At the HSEsol level, MgScAu2 in Fm-3m shows a volume of the unit cell (16 atoms) of 288.1 Å³.

According to PBE, Li2SrTa2O7 in I4/mmm has a volume of the conventional unit cell (24 atoms) of 292.1 Å³ and a volume per atom of 12.17 Å³.

At the r2SCAN level, Heusler MnRh₂Al shows a cell volume V of 217.0 Å³ and a number of formula units Z of 4.

According to r²SCAN+D3(BJ), Bi₂AsSe₂ in C2/m, #12 has a volume of the unit cell of 554.4 Å³ and a number of formula units Z of 4.

According to r²SCAN+U, Li₄Ni₃Sn₃Nb₂O₁₆ in Cm, #8 has a volume of the unit cell (56 atoms) of 618.2 Å³.

At the rev-vdW-DF2 level, ZrTi₃S₄Se₄ in P3m1, #156 shows a unit cell volume of 256.4 Å³ and a number of formula units Z of 1.

According to GFN1-xTB (tight binding), SbAl₃P₃As in Pmm2, #25 has a unit cell volume of 181.1 Å³ and a number of formula units Z of 1.

According to r2SCAN, Zr₃Pt₂Si₄ in C2/m, #12 has a volume of the conventional unit cell (Z = 2) of 301.3 Å³ and a volume per atom of 16.74 Å³.

According to SevenNet-0 (machine-learned potential), In₅P₂Sb₃ in Immm, #71 has a unit-cell volume of 518.8 Å³ and a number of formula units Z of 2.

According to r²SCAN+rVV10, diyttrium triselenide in R3̄m, #166 has a unit-cell volume (hexagonal axes) of 426.4 Å³ and a number of atoms in the cell of 15.

According to r²SCAN+rVV10, Sr3SbBr3 in Pm-3m has a cell volume V of 260.8 Å³, a number of formula units Z of 1 and a volume per atom of 37.26 Å³.

At the PBEsol level, Ca₂BiSbO₇ in Imma, #74 shows a conventional cell volume of 592.8 Å³ and a number of atoms in the cell of 44.

At the LDA level, Mo₄S₃Te₅ in Cm, #8 shows a unit cell volume of 514.9 Å³ and a number of formula units Z of 2.

At the PBEsol level, Tl5Te3 in I4/mcm shows a unit-cell volume (Z = 4) of 980.8 Å³.

At the r²SCAN+U level, Li2WTcO6 in Pc shows a unit cell volume of 203.2 Å³ and a number of formula units Z of 2.

According to r2SCAN, Zn₁₈W₁₇MoN₃₆ in P6̄m2, #187 has a cell volume (Z = 1) of 707.8 Å³ and a volume per atom of 9.830 Å³.